Calculated properties

With DFT-LDA, we obtain for KInS2 in C2/c a cell volume (64 atoms) of 1681 Å³ and a volume per atom of 26.27 Å³. Calculations on monoclinic BIrMn in Pm, #6 with r2SCAN meta-GGA yield a unit cell volume of 415.1 Å³ and a number of atoms in the cell of 36.